Computed values

r2SCAN meta-GGA predicts that LaTmMn2C2 (P-4m2, no. 115) (remark: 4f moments left out) has a total magnetic moment of 0.00 μB per formula unit.
r2SCAN meta-GGA predicts that UNp2HfN4 (P2/m, no. 10) has a net moment per formula unit of 0.00 μB.
r2SCAN meta-GGA predicts that scandium monohydride (P-3m1, no. 164) has a net magnetic moment of 0.00 μB per formula unit.
r2SCAN+rVV10 gives ZnGeTeO6 (P312) a total magnetization per formula unit of 0.00 μB.
r2SCAN meta-GGA predicts that ScRh4PdGa2 (P4/mmm) has a total magnetic moment of 1.21 μB/formula unit.
r2SCAN meta-GGA gives L21 MnRh2Si a net moment per formula unit of 5.00 μB.
PBEsol+SOC gives Cr2As (Fm-3m, no. 225) (remark: not the ground state) a total magnetization per formula unit of 3.97 μB.
r2SCAN+rVV10 gives RuWO4N (Cmmm, no. 65) a total magnetic moment of 0.00 μB per formula unit.
r2SCAN+rVV10 gives Cs2MgI4 (Ama2, no. 40) a total magnetization per formula unit of 0.00 μB.
r2SCAN meta-GGA predicts that GdTc3O12 (R3c, no. 161) has a total spin moment of 7.00 μB/formula unit.
r2SCAN meta-GGA predicts that Fe4Pd5B (P1, no. 1) has a magnetic moment of 13.01 μB/formula unit.
r2SCAN meta-GGA gives CsLiSi2 (Fd-3m, no. 227) a magnetic moment of 0.00 μB/formula unit.
PBE+U predicts that EuPt2Bi2 (P4/nmm, no. 129) has a net magnetic moment of 0.00 μB per formula unit.
r2SCAN meta-GGA gives orthorhombic distrontium silicide a total spin moment of 0.00 μB per formula unit.
r2SCAN+U+rVV10 predicts that FeHfCl6 (P-31c, no. 163) (remark: the magnetic order is undecided) has a net moment of 0.00 μB/formula unit.
r2SCAN meta-GGA gives calcium metagermanate garnet a magnetic moment of 0.00 μB/formula unit.
r2SCAN+rVV10 predicts that LiVIrGa (F-43m, no. 216) has a magnetic moment per formula unit of 0.00 μB.
r2SCAN meta-GGA predicts that Be3Ge2O7 (P21) has a total magnetic moment of 0.00 μB per formula unit.
r2SCAN+rVV10 gives Ta5Ni2OsSe2 (P4mm, no. 99) (remark: the magnetic order is undecided) a net moment of 1.18 μB/formula unit.
r2SCAN+rVV10 predicts that ZnMnCr4Te8 (F-43m, no. 216) has a magnetic moment of 17.00 μB per formula unit.
r2SCAN meta-GGA gives K2GeSi6O15 (P-1) a total spin moment per formula unit of 0.00 μB.
r2SCAN meta-GGA predicts that Sr5Zn2Al (I4/mcm, no. 140) has a magnetic moment of 0.31 μB per formula unit.
OFR2 gives TaFeNi2 (P4/mmm, no. 123) a total magnetization per formula unit of 0.86 μB.
r2SCAN meta-GGA gives Cs3CaTc2O8 (P-3m1, no. 164) a magnetic moment of 3.00 μB/formula unit.
r2SCAN+rVV10 predicts that LiPtGe (Pnma) has a total magnetic moment of 0.00 μB/formula unit.
r2SCAN meta-GGA predicts that Li12Ca4La (P-6m2, no. 187) has a net magnetic moment of 0.00 μB per formula unit.
r2SCAN+rVV10 gives AgH4BO4 (Pba2, no. 32) a magnetic moment of 0.00 μB/formula unit.
r2SCAN meta-GGA predicts that Li3ScF6 (C2, no. 5) has a magnetic moment of 0.00 μB/formula unit.
r2SCAN+rVV10 gives Sn2Sb2O5 (Cmc21) a total magnetic moment of 0.00 μB/formula unit.
r2SCAN meta-GGA predicts that InTi3N3 (P4/nmm, no. 129) has a net magnetic moment of 0.00 μB per formula unit.
r2SCAN+rVV10 gives PuS2I2 (C2/m, no. 12) a net magnetic moment of 0.00 μB/formula unit.
r2SCAN+rVV10 predicts that 2H-NbSe2 (P63/mmc) has a net moment per formula unit of 0.88 μB.